Simulation summary

rubidium metavanadate (space group Pbcm) by HSE06 → ΔE$_{f}$ -2.41 eV per atom
A15 PtNb$_{3}$ (space group Pm$\bar{3}$n) by r²SCAN → ΔE$_{f}$ -0.46 eV per atom
NpLi$_{2}$NaCl$_{6}$ (space group R3) by r2SCAN+U → ΔE$_{f}$ -2.18 eV per atom
WNb (space group Cmmm) by r²SCAN → ΔE$_{f}$ -0.04 eV per atom
FeCo4ZnGa2 (space group P4/mmm) by PBEsol → ΔE$_{f}$ -0.22 eV per atom
Cr$_{3}$Ta$_{2}$Ge (space group P6$_{3}$/mmc) by r²SCAN → ΔE$_{f}$ -0.16 eV per atom
Al$_{2}$Rh$_{2}$Sr (space group P4/nmm) by r²SCAN → ΔE$_{f}$ -0.79 eV per atom
U$_{3}$CaCs$_{4}$O$_{12}$ (space group Im$\bar{3}$m) by r²SCAN → ΔE$_{f}$ -2.99 eV per atom
Au$_{6}$PdHg (space group I4/mmm) by HSE06 → ΔE$_{f}$ -0.08 eV per atom
AgSr$_{2}$Si (space group P2$_{1}$/m) by r²SCAN → ΔE$_{f}$ -0.36 eV per atom
TiSi$_{15}$Se$_{16}$S$_{16}$ (space group P1) by vdW-DF3-opt2 → ΔE$_{f}$ -0.55 eV per atom
Al$_{3}$Fe$_{4}$Ge (space group I4/mmm) by r²SCAN → ΔE$_{f}$ -0.11 eV per atom
Sn$_{3}$NiLa$_{4}$ (space group Pmm2) by r²SCAN → ΔE$_{f}$ -0.69 eV per atom
VCaAsO$_{6}$ (space group P312) by r²SCAN → ΔE$_{f}$ -2.36 eV per atom
Ga5Al3N8 (space group R3m) by vdW-DF (remark: doubtful: it includes the strain energy of another functional's geometry) → ΔE$_{f}$ -0.97 eV per atom
C$_{4}$H$_{8}$ClLiO$_{2}$ (space group P2$_{1}$2$_{1}$2$_{1}$) by r2SCAN+rVV10 → ΔE$_{f}$ -0.56 eV per atom
GaHgBr$_{4}$ (space group P$\bar{1}$) by HSE06+D3(BJ) (remark: doubtful: it includes the strain energy of another functional's geometry) → ΔE$_{f}$ -0.98 eV per atom
ZnGeF6 (space group P-31c) by LDA (remark: doubtful: it includes the strain energy of another functional's geometry) → ΔE$_{f}$ -2.60 eV per atom
InAu$_{2}$Ni (space group P4/mmm) by PET-OMat-S (machine-learned potential) → ΔE$_{f}$ -0.09 eV per atom
TaAgLi$_{2}$SeS$_{3}$ (space group Cc) by r²SCAN (remark: doubtful: it includes the strain energy of another functional's geometry) → ΔE$_{f}$ -0.90 eV per atom
HgZnPb$_{2}$Te$_{4}$ (space group Cmmm) by r²SCAN → ΔE$_{f}$ -0.29 eV per atom
HgKRbSb (space group P6$_{3}$mc) by MS-B86bl → ΔE$_{f}$ -0.28 eV per atom
YSc3O6 (space group R-3) by LDA (remark: doubtful: it includes the strain energy of another functional's geometry) → ΔE$_{f}$ -3.82 eV per atom
Al$_{4}$CoLa (space group Pmma) by r²SCAN → ΔE$_{f}$ -0.50 eV per atom
Zr$_{4}$HfScGe$_{4}$ (space group P4/m) by r²SCAN → ΔE$_{f}$ -0.87 eV per atom
PtY$_{2}$P$_{2}$S (space group C2/m) by r2SCAN+rVV10 → ΔE$_{f}$ -1.49 eV per atom
AlIn$_{3}$NP$_{3}$ (space group P3m1) by MACE-MPA-0 (machine-learned potential) → ΔE$_{f}$ -0.18 eV per atom
MgNi10Pt17Ag8 (space group P-3m1) by r²SCAN → ΔE$_{f}$ -0.12 eV per atom
Pt2DySi (space group Pnma, No. 62) by r²SCAN → ΔE$_{f}$ -1.27 eV per atom
BiScS$_{3}$ (space group P$\bar{1}$) by r²SCAN → ΔE$_{f}$ -1.27 eV per atom
SrCoO3 (space group C2/c) by r2SCAN+U → ΔE$_{f}$ -1.94 eV per atom
LaZr6Ni7In3Bi4 (space group R3) by r²SCAN → ΔE$_{f}$ -0.55 eV per atom